Simulation summary

| Formula | Space group | System | Functional | Remark | Result |
|---|---|---|---|---|---|
| Fm-3m Al(110)/Pbcn Mo2C(010), lattice match 2 | - | - | r2SCAN+rVV10 | - | work of separation per unit area 3.97 J/m2; minimum atom–atom distance between film and substrate 2.01 Å; work function difference (Al minus Mo2C) -0.276 eV |
| rubidium sodium aluminum silicide RbNaAl2Si2 | P4mm | - | r²SCAN | - | L* value 69; a* 3; b* -6; C*ab 7 |
| lanthanum yttrium silver sulfide La2YAgS5 | Cmc21 | at 300 K | r²SCAN | - | lattice contribution to the thermal conductivity along a within one grain of size 100 nm 1.1 W/(m K); lattice contribution to the thermal conductivity along b within one grain of size 100 nm 0.52 W/(m K); grain-interior phonon thermal conductivity parallel to c at 100 nm grain size 0.52 W/(m K) |
| I41md NbP(001)/I4/mcm W5Si3(100), lattice match 3 | - | - | r2SCAN+rVV10 | - | minimum atom–atom distance between film and substrate 2.39 Å |
| SrNi2(PO4)2 | P-1 | - | r2SCAN+U | - | C45 -1.2 GPa; C46 0.5 GPa; C56 7.2 GPa |
| iron scandium fluoride FeScF6 | R-3 | - | r2SCAN+U | - | critical temperature for antiferromagnetic order 5.7 K; mean-field ordering temperature 7.1 K; Curie–Weiss temperature -9.0 K; spin wave (SW) bandwidth WSW 0.84 meV; maximum magnon velocity 0.58 km/s |
| tetragonal ruthenium sesquisilicide | - | free carriers (electrons) | HSE06+SOC | - | maximum S²σ/τ at room temperature for abs(S) ≥ 100 μV/K 6.4 ×10¹⁰ W/(m K² s) |
| Fm-3m Al(100)/F-43m AlSb(100), lattice match 2 | - | - | r2SCAN+rVV10 | - | minimum atom–atom distance between film and substrate 2.73 Å; interface dipole potential -0.959 eV |
| R-3c AlF3(10-11)/R-3c CaCO3(0001), lattice match 2 | - | - | r2SCAN+rVV10 | - | work of separation per unit area 2.04 J/m2; minimum atom–atom distance between film and substrate 1.95 Å; interface dipole potential 2.78 eV |
| Sr2GeCl6 | P21/c | - | r2SCAN+rVV10 | - | electron effective mass mn* (density of states) 2.7 m0; effective density of states in the conduction band at room temperature 1.1e+20 per cm³; CB1–CB2 separation 0.00 eV; effective hole mass 4.8 m0; mdh* 4.8 m0; effective DOS Nv (T = 300 K) 2.7e+20 per cm³ |
| Sn2TeBr2 | R-3m | - | r2SCAN+rVV10 | - | monolayer electron affinity χ 4.38 eV; monolayer thickness t (top to bottom atomic plane) 7.05 Å; lattice strain on going from bulk to free-standing monolayer -0.3 %; interlayer distance in the bulk crystal 9.91 Å; minimum interlayer atom–atom distance 3.85 Å |
| calcium magnesium germanide CaMg4Ge3 | P4/mmm | - | r²SCAN | - | zz component of the Ca electric-field-gradient tensor in its principal axis system 0.42 ×10²¹ V/m²; electric field gradient asymmetry η at the calcium nucleus 0.00; magnitude of e²qQ/h at the Ca site 0.418 MHz; position of the highest-frequency peak in the calcium NQR spectrum 0.089 MHz; zz component of the Mg electric-field-gradient tensor in its principal axis system -0.11 ×10²¹ V/m²; electric field gradient asymmetry η at the magnesium nucleus 0.85 |
| Au-Cu-Sn compound Au2CuSn | P4/mmm | - | rev-vdW-DF2 | - | average DOS within approximately ±0.2 eV of the Fermi level 0.337 states/eV per atom; average vF 9.696 10⁵ m/s |
| palladium tin telluride PdSnTe4 | C2/m | - | r2SCAN+SOC | doubtful: it includes the strain energy of another functional's geometry | heat of formation -0.23 eV per atom |
| ScNiIr2B | P4/mmm | - | r²SCAN | - | Drude plasma frequency 1.68 eV; vF,rms 3.48 ×10⁵ m/s; ρ0 × λ 71.8 ×10⁻¹⁶ Ω m²; minimum plasma energy ħω_p 1.36 eV; maximum plasma frequency 1.82 eV; ρ0λ along the best axis 69.7 ×10⁻¹⁶ Ω m² |
| copper cobalt manganese oxide CuCoMnO4 | P4122 | - | r2SCAN+U | - | electron occupation of the 3d subshell per copper atom 9.6; barycentre of the filled part of the Cu 3d band referenced to the valence band edge Ev -1.44 eV; electron occupation of the 3d subshell per cobalt atom 7.2; barycentre of the filled part of the Co 3d band referenced to the valence band edge Ev -3.07 eV; electron occupation of the 3d subshell per manganese atom 4.8; barycentre of the filled part of the Mn 3d band referenced to the valence band edge Ev -5.10 eV |
| ScAgSSe | Cm | - | optPBE-vdW | - | frequency of the lowest Γ-point optical mode (negative values denote imaginary frequencies) 49.17 cm⁻¹ |
| MnIr3 | Cmmm | - | r2SCAN+SOC | - | magneto-crystalline anisotropy energy density K_MCA 3.54 MJ/m³; magnetocrystalline anisotropy energy 1.2 meV per magnetic atom |
| strontium zinc bismuth antimonide Sr2ZnBiSb | P21/m | - | r2SCAN+rVV10 | - | ε2^inter(0.5 eV) 2.4; ε2^inter(0.75 eV) 3.0; ε2^inter(1 eV) 3.7; ε2^inter(1.25 eV) 5.1; ε2^inter(1.5 eV) 5.5; ε2^inter(2 eV) 7.9 |
| Zr-Rh-Ga compound ZrRhGa | P-6m2 | - | PBEsol+DMFT | - | max. long-lived d moment (PM state) 0.034 μB; largest instantaneous d-shell moment m_inst 1.221 μB; quasi-particle mass in units of the bare band mass 1.031 |
| niobium selenide NbSe4 | P4/mcc | - | r²SCAN | - | Nb 4d PDOS at EF (states/eV/Nb atom) 0.48; Se 4p PDOS at EF (states/eV/Se atom) 0.15 |
| rhodium palladium silicide Rh2PdSi2 | P4/mbm | - | HSE06 | - | heat of formation -0.94 eV per atom |
| thallium cadmium manganese bromide TlCdMnBr5 | C2/c | - | r2SCAN+U+rVV10 | - | heat of formation -1.05 eV per atom |
| Be2Cd3STe4 | Imm2 | at 6 GPa | HSE06 | - | calculated band-gap energy 2.01 eV |